DFT results

compound, symmetry, theory, result
Ba2ScTaS6, R-3, DFT-PBE, cell volume (hexagonal axes) 729.0 Å³; number of atoms in the cell 30
Al2B, P-3m1, DFT-PBEsol, unit cell volume 76.07 Å³; number of atoms in the cell 6; volume per atom 12.68 Å³
MgMnCoPt, "F-43m, no. 216", DFT (LDA), unit-cell volume (Z = 4) 206.1 Å³; volume per atom 12.88 Å³
SrPr3Ir2Ge6, "P6/mmm, no. 191", DFT-r2SCAN, conventional cell volume 273.6 Å³; number of atoms in the cell 12; volume per atom 22.80 Å³
Mg3PbS4, "Pm-3m, no. 221", DFT (LDA), unit-cell volume 155.2 Å³; number of formula units Z 1
Mg4CdS4Te, "I4/m, no. 87", DFT-PBEsol, unit-cell volume 391.7 Å³; number of formula units Z 2
Al2S2Te, "I41md, no. 109", PET-OMAD-S+D3(BJ) (machine-learned potential), volume of the conventional unit cell (20 atoms) 467.5 Å³
hexagonal La2O3, -, DFT-PBEsol, volume of the conventional unit cell 80.03 Å³; number of atoms in the cell 5; volume per atom 16.01 Å³
AgCdAsO4, "Fdd2, no. 43", DFT-r2SCAN, conventional cell volume 763.3 Å³; number of atoms in the cell 56; volume per atom 13.63 Å³
Al, -, r²SCAN+D4, unit cell volume 62.87 Å³; number of atoms in the cell 4
Cu3AsS4, "P-43m, no. 215", DFT-r2SCAN, cell volume V (Z = 1) 181.3 Å³; volume per atom 22.66 Å³
Ti2HfCN2, "I4/mmm, no. 139", vdW-DF-cx, unit cell volume 126.2 Å³; number of atoms in the cell 12
MoW3Se12, R-3, GFN1-xTB (tight binding), volume of the unit cell (hexagonal axes) 994.5 Å³; number of atoms in the cell 48; volume per atom 20.72 Å³
Mg2Y3In, "P-3m1, no. 164", MS-PBEl, cell volume V (Z = 1) 163.8 Å³
HfNbWAl9, "Fmm2, no. 42", HSEsol, volume of the conventional unit cell 745.2 Å³; number of formula units Z 4
B1 SrO, -, "MACE-MPA-0 (a learned potential that was trained on PBE), at its own relaxed structure and not DFT's", unit cell volume 140.3 Å³; number of formula units Z 4
RhSbSe, "P213, no. 198", GAM, volume of the conventional unit cell 255.7 Å³; number of formula units Z 4
InS, Pnnm, r²SCAN50, volume of the unit cell (Z = 4) 197.6 Å³
HfRuIn5, "P4/mmm, no. 123", DFT-r2SCAN, cell volume V 150.4 Å³; number of atoms in the cell 7; volume per atom 21.48 Å³
Si3Ge2Sn, "P3m1, no. 156", LAK, conventional cell volume 145.2 Å³; number of atoms in the cell 6; volume per atom 24.19 Å³
CoAu2Ga2, "P3m1, no. 156", OFR2, conventional cell volume (5 atoms) 81.04 Å³
ScP2, "P6/mmm, no. 191", DFT-PBEsol, cell volume 48.42 Å³; number of formula units Z 1
Ba2SO, "Pnnm, no. 58", DFT-PBEsol, unit cell volume (8 atoms) 210.3 Å³
Ag8Pb, "I4/mmm, no. 139", DFT-PBEsol, cell volume 319.6 Å³; number of formula units Z 2
In2GaSbAs2, "Imm2, no. 44", DFT-PBEsol, unit cell volume 340.3 Å³; number of atoms in the cell 12
Ba2AsH, P4/nmm, PET-OMat-S (machine-learned potential), conventional cell volume 237.0 Å³; number of formula units Z 2
Pd4Ag3, Immm, r²SCAN+SOC, conventional cell volume (Z = 2) 221.6 Å³; volume per atom 15.83 Å³
BaIr2In9, "P6/mmm, no. 191", DFT-r2SCAN, volume of the unit cell (Z = 1) 298.3 Å³
BaMnBiH, R-3m, r²SCAN+rVV10, "unit-cell volume (hexagonal axes, 24 atoms) 665.3 Å³"
RuCu3Co5, I-4m2, PET-OMat-S (machine-learned potential), unit cell volume 250.5 Å³; number of atoms in the cell 18
Ca4P2O, I4/mmm, DFT-PBEsol, volume of the conventional unit cell (14 atoms) 296.5 Å³; volume per atom 21.18 Å³
RhPd2Ag, "R-3m, no. 166", DFT-r2SCAN, "cell volume (hexagonal axes, 12 atoms) 182.8 Å³; volume per atom 15.23 Å³"